First-principles data

At the r2SCAN meta-GGA level, a (11-23)-oriented Al<sub>3</sub>NO<sub>3</sub> surface (space group R-3m) (remark: may be polar) shows a surface formation energy of 2.5 J/m^2. According to r2SCAN meta-GGA, the (103) surface of YCu2Ge2 (space group I4/mmm) has a surface formation energy of 1.1 J/m^2. According to r2SCAN+rVV10, a (11-20)-oriented BiFeO<sub>3</sub> surface (space group P6<sub>3</sub>cm) has a surface formation energy of 0.6 J/m^2. According to r2SCAN meta-GGA, the (0001) surface of In2S3 (space group R-3c) (ending in In over 3 S) has a surface formation energy of 0.2 J/m^2. At the r2SCAN meta-GGA level, a (11-20)-oriented CaMg<sub>5</sub>P<sub>4</sub> surface (space group P-3m1) (thickness t = 6.3 Å) shows a surface formation energy of 1.0 J/m^2. At the optB88-vdW level, a (100)-oriented Al<sub>5</sub>Pd<sub>2</sub>Zr surface (space group I4/mmm) (thickness t = 10.2 Å) (remark: doubtful: it includes the strain energy of another functional's geometry) shows a surface formation energy of 1.7 J/m^2. According to r2SCAN+U+rVV10, a (001)-oriented Cu<sub>2</sub>MgO<sub>4</sub> surface (space group I4<sub>1</sub>/amd) (remark: may be polar) has a surface formation energy of 1.2 J/m^2. At the r2SCAN+rVV10 level, a (010)-oriented As<sub>2</sub>CdSr<sub>2</sub> surface (space group Cmc2<sub>1</sub>) (outermost layer Sr, subsurface As and Cd) shows a surface formation energy of 0.9 J/m^2. According to r2SCAN meta-GGA, a (010)-oriented B<sub>24</sub>C<sub>4</sub>MgYb surface (space group Imm2) (remark: may be polar) has a surface formation energy of 2.5 J/m^2. According to r2SCAN meta-GGA, a (010)-oriented Al<sub>4</sub>CO<sub>4</sub> surface (space group Cmc2<sub>1</sub>) (outermost layer O (out of CO), subsurface C (out of CO) and 2 Al) has a surface formation energy of 1.5 J/m^2. According to r2SCAN meta-GGA, a (112)-oriented Al<sub>4</sub>NiZn surface (space group I4<sub>1</sub>/amd) (spin polarization neglected) has a surface formation energy of 1.3 J/m^2. At the r2SCAN meta-GGA level, a (110)-oriented Au<sub>2</sub>Cd<sub>3</sub>In surface (space group Pmc2<sub>1</sub>) shows a surface formation energy of 0.7 J/m^2. At the r2SCAN meta-GGA level, a (112)-oriented BHO<sub>2</sub> surface (space group P2<sub>1</sub>/c) shows a surface formation energy of 0.3 J/m^2. According to r2SCAN+U, a (110)-oriented CaFe<sub>8</sub>O<sub>16</sub>Zn<sub>3</sub> surface (space group I-42d) has a surface formation energy of 1.3 J/m^2. According to HISS+SOC, a (110)-oriented Al<sub>2</sub>Ru<sub>3</sub>Ta surface (space group P4/mmm) (thickness t = 4.3 Å) (remark: doubtful: it includes the strain energy of another functional's geometry) has a surface formation energy of 3.0 J/m^2. At the r2SCAN+U level, a (001)-oriented LiNiO<sub>4</sub>P surface (space group Imma) shows a surface formation energy of 0.9 J/m^2.